DFT results

r²SCAN predicts that Nb<sub>2</sub>CTeSe [P3m1, No. 156] has an energy of the highest-frequency phonon mode of 72 meV. PBEsol with spin–orbit coupling gives TiOsP [P-62m] an energy of the highest-frequency phonon mode of 56 meV. r²SCAN gives Ti<sub>5</sub>Ge<sub>3</sub>C [P6<sub>3</sub>/mcm, No. 193] an energy of the highest-frequency phonon mode of 87 meV. r²SCAN predicts that Mg<sub>2</sub>Yb [P6<sub>3</sub>/mmc, No. 194] has an energy of the highest-frequency phonon mode of 38 meV.